| Compound | Symmetry | Functional | Calculated VBM–CBM gap [eV] |
|---|---|---|---|
| tetragonal BaSrZrTaO6 | P42/mmc, No. 131 | DFT-HSE06 | 0.0 |